A15 Ta$_{3}$Ge | DFT-r2SCAN | average Bader volume of Ta 16.6 Å^3 | average Bader volume of Ge 18.4 Å^3
Ba-Sr-Cu compound Ba$_{2}$Sr$_{2}$Cu [#123] | DFT-r2SCAN | calculated E$_{gap}$ 0.0 eV